{"formula": "Hf12SeS2", "sg": "R-3", "xc": "r2SCAN", "net magnetic moment μ [μB/atom]": 0.00}
{"formula": "Ga2SiSe4", "sg": "I222", "xc": "r2SCAN", "net magnetic moment μ [μB/atom]": 0.00}
{"formula": "K2Sr2W3O12", "sg": "P1", "xc": "r2SCAN", "net magnetic moment μ [μB/atom]": 0.00}
{"formula": "Pb2IF3", "sg": "C2, monoclinic", "xc": "r2SCAN", "net magnetic moment μ [μB/atom]": 0.00}
{"formula": "CoSrO2", "sg": "I-42d, tetragonal", "xc": "r2SCAN+U", "net magnetic moment μ [μB/atom]": 0.00}
{"formula": "CrOF3", "sg": "Cm, monoclinic", "xc": "r2SCAN+U", "net magnetic moment μ [μB/atom]": 0.20}
{"formula": "Sn2Sc2Ba", "sg": "I4/mmm, tetragonal", "xc": "r2SCAN", "net magnetic moment μ [μB/atom]": 0.00}
{"formula": "Ta3ScS6", "sg": "P6322, hexagonal", "xc": "r2SCAN", "net magnetic moment μ [μB/atom]": 0.00}